First-principles data

Task: estimate the PBE0, of the electrons alone, at long wavelengths result for RbScTi2O6 (R-3).
Answer: birefringence 0.432 and optical refractive index 1.806